Computed values

Crystal  Symmetry  Functional  Volume [Å³/atom]
BaSrCa₂Au₄  R3̄m  DFT-r2SCAN  28.3
CsTlTe  C2/m  r2SCAN+rVV10  46.2
Y2HfRu  Pnma  SCAN  24.6
Mg₄Ag₃Ga  P4/mmm  DFT-PBEsol  17.9